First-principles data

Within r2SCAN, Sr2AgGeSi2 in Fmmm is found to have a Sr 4d PDOS at E<sub>F</sub> (states/eV/Sr atom) of 0.15, an Ag 4d PDOS at E<sub>F</sub> (states/eV/Ag atom) of 0.011, a Ge 4s PDOS at E<sub>F</sub> (states/eV/Ge atom) of 0.002, a Ge 4p PDOS at E<sub>F</sub> (states/eV/Ge atom) of 0.085 and a Si 3p PDOS at E<sub>F</sub> (states/eV/Si atom) of 0.13.
Co<sub>3</sub>InSn<sub>5</sub> in C2/m was studied in r2SCAN, where its Co 3d PDOS at E<sub>F</sub> (states/eV/Co atom) equals 0.13, its In 5s PDOS at E<sub>F</sub> (states/eV/In atom) equals 0.032, its In 5p PDOS at E<sub>F</sub> (states/eV/In atom) equals 0.15, its Sn 5s PDOS at E<sub>F</sub> (states/eV/Sn atom) equals 0.023 and its Sn 5p PDOS at E<sub>F</sub> (states/eV/Sn atom) equals 0.13.